Calculated properties

[PBEsol+DMFT] Co4ZnSi3 in R3, -2.4% biaxial strain in the (0001) plane: electronic heat capacity coefficient = 26.360 mJ/(mol K²)
[r²SCAN, harmonic, at constant volume] Ge6NiSc2 in Cmmm, #65: isochoric heat capacity at 298 K from r2SCAN harmonic lattice dynamics = 211.5 J/(mol K)
[DFT (r2SCAN)] Ga3Ge in P4/mmm, #123: convex hull distance ΔE_hull = 251 meV atom⁻¹, energy of cohesion = 2.85 eV per atom, density of states at the Fermi level = 0.39 per eV per atom, bare Sommerfeld coefficient = 3.64 mJ/(mol K²), ρ_calc = 6.39 g/cc
[PBEsol+DMFT] AgCu3Pb2S4Se2 in P1, #1, at the lattice parameters of Cu3AgSn2S4Se2: electronic heat capacity coefficient = 17.63 mJ/(mol K²)
[DFT (r2SCAN)] BaN10Si7 in Pc, #7: vibrational entropy at 50 K = 14 J/(mol K), vibrational entropy at 100 K = 47 J/(mol K), vibrational entropy at 200 K = 130 J/(mol K), vibrational entropy at 298 K = 214 J/(mol K), vibrational entropy at 600 K = 436 J/(mol K), vibrational entropy at 1000 K = 639 J/(mol K)
[PBEsol+DMFT] CuO2SSi in Pmc21, #26, under 2 GPa pressure: electronic heat capacity coefficient = 3.430 mJ/(mol K²)
[PET-MAD, harmonic, at constant volume, on a structure that the potential relaxed and DFT didn't] Ba3HfSe5 in C2/c, #15: harmonic vibrational heat capacity at T = 298 K using a machine-learning force field (MLFF) = 218.7 J/(mol K)
[DFT (r2SCAN)] AlFe3 in P2/m, #10: convex hull distance ΔE_hull = 47 meV atom⁻¹, energy of cohesion = 4.54 eV per atom, density of states at the Fermi level = 0.44 per eV per atom, bare Sommerfeld coefficient = 4.12 mJ/(mol K²), ρ_calc = 6.61 g/cc; vs lab value: AlFe3 (Fm-3m): density 6.7 g/cm³
[a learned potential, harmonic, at constant volume, without any electrons' part, on a structure that the potential relaxed and DFT didn't] LiNi4Si in Cmmm, #65, element: Ni: harmonic vibrational heat capacity at T = 298 K using a machine-learning force field (MLFF) = 128.4 J/(mol K)
[a learned potential, harmonic, on a structure that the potential relaxed and DFT didn't] CrO6SbTi in P312, #149: upper-to-lower edge frequency ratio of the lowest phonon band gap (machine-learning potential, 1 if no gap) = 1, ZPE (MLIP) = 79.6 meV atom⁻¹, vibrational entropy at 298 K from a machine-learning potential = 126.9 J/(mol K)
[DFT (r2SCAN)] Ca4Pd5Y in P4/mmm, #123: convex hull distance ΔE_hull = 3 meV atom⁻¹, energy of cohesion = 4.02 eV per atom, density of states at the Fermi level = 0.35 per eV per atom, bare Sommerfeld coefficient = 8.3 mJ/(mol K²), ρ_calc = 6.01 g/cc
[DFT (r2SCAN)] Ag4Ca2Ga3Sn in P-4m2, #115: convex hull distance ΔE_hull = 98 meV atom⁻¹, energy of cohesion = 3.02 eV per atom, density of states at the Fermi level = 0.43 per eV per atom, bare Sommerfeld coefficient = 10.1 mJ/(mol K²), ρ_calc = 6.48 g/cc, formation enthalpy with spin-orbit coupling = -0.277 eV per atom